Simulation summary

Interstitial S in scheelite-type YVO4 (I41/a) was studied in r²SCAN, where its lattice volume expansion due to a single sulfur interstitial equals 20.7 Å^3 and its total magnetic moment of the cell with one extra S atom relative to the pristine cell equals 2 μ_B.